Computed values

According to HSE, TiIn₃C₃ in P6₃/mmc (remark: doubtful: a missing or small moment may come from starting with too little spin, or none) has a unit-cell volume (Z = 2) of 213.5 Å³.
According to r²SCAN, MgWO₃ in P1̄ has a unit cell volume of 106.7 Å³, a number of formula units Z of 2 and a volume per atom of 10.67 Å³.
According to r²SCAN, SrLaAg₂P₂ in P3̄m1 has a unit cell volume of 137.9 Å³, a number of formula units Z of 1 and a volume per atom of 22.98 Å³.
At the r2SCAN+rVV10 level, ZnSbI in Cmcm shows a volume of the unit cell of 403.9 Å³ and a number of atoms in the cell of 12.
At the GGA-PBE level, rutile GeO₂ shows a cell volume of 60.06 Å³ and a number of atoms in the cell of 6.
According to r²SCAN, Sc₂HfTiP₄ in P2/m has a cell volume of 141.2 Å³ and a number of formula units Z of 1.
At the r²SCAN level, Cr5Mn in C2/m shows a unit cell volume of 159.7 Å³, a number of formula units Z of 2 and a volume per atom of 13.31 Å³.
At the GGA-PBEsol level, LiPdAl₂ in Fm3̄m shows a unit-cell volume (Z = 4) of 221.2 Å³ and a volume per atom of 13.82 Å³.